First-principles data

Task: estimate the DFT (r2SCAN) result for Al₂AsS₄ (P4/nnc, #126).
Answer: Debye temperature 331 K and minimum lattice thermal conductivity 0.71 W/(m K)

Q: What does DFT (r2SCAN) give for rutile NbO2 (P42/mnm) (remark: metallic, and in good metals electrons carry most of the heat)?
A: The Debye temperature is 608 K and the minimum lattice thermal conductivity is 1.8 W/(m K).
Experimentally, NbO2 (tetragonal, I41/a) has a Debye temperature of 594.8 K (296 K, from elastic constants, Hill average of measured single-crystal constants).

Task: estimate the PBE0 result for chalcopyrite CdSnAs2 (I-42d).
Answer: Debye temperature 243 K
Measurements on it find a Debye temperature of 223 K (from elastic constants).